Computed values

| crystal | space group | functional | remark | total spin moment [μB per formula unit] |
|---|---|---|---|---|
| Ba$_{3}$Mn$_{2}$O$_{6}$Zn | C2 | r²SCAN | - | 0.00 |
| CrN$_{2}$Nb | R$\bar{3}$m | r²SCAN | doubtful: it relaxed to a cell whose proportions differ from the given one's by over 8%; another spin order may be lower | 2.43 |
| Br$_{4}$CoCu$_{2}$ | I$\bar{4}$2m | HISS | other calculations of this phase find no net moment | 3.00 |
| BeO$_{3}$Si | Ama2 | HSE | - | 0.00 |
| Tl3InNp2S6 | C2/m | r2SCAN+rVV10 | - | 8.00 |
| VO2 | I41/amd | GGA-PBEsol | another spin order may be lower | 0.99 |
| GaO$_{6}$Ti$_{3}$ | Pna2$_{1}$ | r2SCAN+U | - | 0.00 |
| O$_{4}$TaV | P2/c | HISS | other calculations of this phase find no net moment | 2.00 |
| Si2O3I2 | P321 | r2SCAN+rVV10 | - | 0.00 |
| C$_{2}$H$_{5}$SCl | P2$_{1}$ | r2SCAN+D4 | - | 0.00 |
| CaHfMn$_{4}$Si$_{4}$ | C2/m | GGA-PBE | another spin order may be lower | 6.76 |
| K2Pd2V2OS7 | P21 | r2SCAN+U+rVV10 | - | 0.00 |
| Fe$_{4}$Ni$_{3}$ | I4/mmm | r²SCAN | - | 13.15 |
| Cl$_{6}$NiZr | R$\bar{3}$ | r2SCAN+U | - | 0.00 |
| La2Sb | I4/mmm | r²SCAN | - | 0.49 |
| Tl4HfS4 | Cc | GGA-PBE | - | 0.00 |
| CrCu$_{2}$Se$_{4}$ | C2 | rev-vdW-DF2 | - | 0.11 |
| NdTe$_{3}$ | Cmcm | LDA+U+SOC | other calculations of this phase find no net moment | 2.93 |
| CdGa2SiN4 | Pmn21 | r2SCAN+rVV10 | - | 0.00 |
| O$_{6}$SiTi$_{2}$ | Fdd2 | r²SCAN | - | 0.00 |
| CeGa$_{2}$ | P6/mmm | DFT-LDA | - | 0.53 |
| O$_{7}$Sn$_{2}$Ta$_{2}$ | Cmc2$_{1}$ | HSE | - | 0.00 |
| C$_{3}$LiO$_{2}$Ta$_{2}$Zr$_{2}$ | P2/m | r²SCAN | - | 0.00 |
| AsO$_{3}$Sc | R3m | r2SCAN+D4 | - | 0.00 |
| EuIr2P2 | P3221 | PBE+U | other calculations of this phase find no net moment | 7.0 |
| NiPb$_{3}$Pt | Pnma | r²SCAN | - | 0.00 |
| Se$_{4}$Sn$_{3}$ | R$\bar{3}$m | r2SCAN+rVV10 | - | 0.00 |
| BiMnS$_{3}$ | C2/m | HSE | - | 0.00 |
| F$_{5}$Li$_{3}$Mn | P2$_{1}$ | GGA-PBE | - | 0.00 |
| C$_{2}$TaZr$_{2}$ | P$\bar{3}$m1 | r²SCAN | - | 0.00 |
| AsAuCo | P$\bar{6}$2m | PW91 | another spin order may be lower | 0.87 |
| Ir$_{2}$Mo$_{3}$N$_{3}$Ta | P6$_{3}$mc | r²SCAN | - | 0.00 |